Calculated properties

Formula, Space group, Functional, Result
VPd, P2/m, DFT-PBEsol, unit cell volume 27.23 Å³; number of atoms in the cell 2
N₃Sc₂Ti₂, No. 12, DFT-r2SCAN, unit-cell volume 166.6 Å³; number of formula units Z 2
BCPt₄, No. 139, DFT-PBEsol, cell volume V 151.9 Å³; number of formula units Z 2
Mo3Ir4Co, Cmm2, DFT-r2SCAN, cell volume 228.5 Å³; number of formula units Z 2; volume per atom 14.28 Å³